Computed values

1. Sc6P2TeSe3 [C2/m]: r2SCAN 400–700 nm absorption cross section per volume of a sphere in water in the small-particle limit 13 μm²/μm³, 700–1350 nm absorption cross section per volume of a sphere in water in the small-particle limit 17 μm²/μm³
2. ordered Ta0.5Nb0.5B2 [Pmma], superlattice period 2 + 2: r2SCAN mean separation ⟨d⟩ between niobium and its 12 closest neighbors 2.439 Å